DFT results

| compound | space group | method | average volume per atom [Å^3/atom] |
|---|---|---|---|
| LaPdGaN | P4/nmm | BEEF-vdW | 18.2 |